First-principles data

| Formula | Space group | Theory | Lowest optical phonon frequency at Γ (imaginary shown as negative) [1/cm] | Direction-averaged CLTE at room temperature [10⁻⁶/K] | Grüneisen coefficient at a temperature of 300 K | Constant-pressure heat capacity at room temperature [J/(mol K)] | Entropy at 298.15 K [J/(mol K)] |
|---|---|---|---|---|---|---|---|
| PbCdSe2 | R-3m, #166 | DFT (PBEsol) | 62.41 | 18.30 | 2.131 | 101.36 | 190.40 |
| Zr2HfC3 | I4/mmm, #139 | PET-OMAD-S (machine-learned potential) | 133.8 | 4.415 | 1.190 | 115.38 | 114.18 |
| Ga4P3As | P-4m2, #115 | PET-OMAD-S (machine-learned potential) | 71.57 | 5.383 | 0.673 | 179.12 | 229.12 |
| In3AlSb4 | P-43m, #215 | PET-OMAD-S (machine-learned potential) | 41.40 | 6.318 | 0.681 | 191.60 | 330.64 |